Rb2AgF5 (rubidium silver fluoride) [P4/mmm]; r2SCAN; average DOS within approximately ±0.2 eV of the Fermi level: 0.656 states/eV per atom